Calculated properties

| crystal | space group | method | colour CIELAB (L*) | colour CIELAB (a*) | colour CIELAB (b*) | colour CIELAB (C*) |
|---|---|---|---|---|---|---|
| ZrIrCu2 | I4/mmm | r²SCAN | 78 | -2 | -3 | 4 |
| Ba2In3Ge2 | C2/m | r²SCAN | 82 | -1 | 4 | 4 |
| NbZn2Ga | P4/mmm | r²SCAN | 73 | 0.00 | -2 | 2 |
| SrPdPt2Ga2 | P-3m1 | r²SCAN | 79 | 0.00 | -1 | 1 |
| LiBa2Ag4Al5 | Amm2 | r²SCAN | 81 | 0.00 | 3 | 3 |
| YZn11Ge | C2/m | r²SCAN | 88 | -1 | 0.00 | 1 |
| CaScAu4Ga2 | R-3m | r²SCAN | 85 | 2 | 11 | 11 |
| La6ZnSi2 | Immm | r²SCAN | 81 | -2 | 4 | 5 |
| SrPt4Bi | F-43m | r²SCAN | 76 | 4 | -3 | 5 |
| Co2GaAl | Fm-3m | r²SCAN | 77 | -1 | 12 | 12 |
| SmRuAsO | P4/nmm | r²SCAN | 73 | -3 | 7 | 7 |
| Sc2Ni12P7 | P-6 | r²SCAN | 74 | -1 | 6 | 6 |
| Sr3Pt7Au2 | R-3m | r²SCAN | 81 | 1 | 6 | 6 |
| MgAuZn11 | C2/m | r²SCAN | 91 | 0.00 | -1 | 1 |
| Hf3Ga5 | Cmcm | r²SCAN | 76 | 1 | -1 | 1 |
| Pd4PtIn5 | P4/mmm | r²SCAN | 73 | -1 | 3 | 3 |
| Ru4IrGa5 | P4/mmm | r²SCAN | 66 | -3 | -9 | 10 |
| Y2Au2Sn3 | Cmcm | r²SCAN | 83 | 2 | 3 | 4 |
| L12 HfPt3 | Pm-3m | r²SCAN | 79 | 8 | -2 | 9 |
| Y2Ni3P4 | P-4m2 | r²SCAN | 72 | 2 | 1 | 2 |
| Hf3Cu2Ga4 | C2/m | r²SCAN | 74 | 0.00 | 4 | 4 |
| In2Mo15Se19 | R-3c | r²SCAN | 70 | -1 | 0.00 | 1 |
| Ca2VIr3 | P6_3/mmc | r²SCAN | 81 | 0.00 | 4 | 4 |
| Ca2Ni2Al | C2/c | r²SCAN | 82 | -1 | 6 | 6 |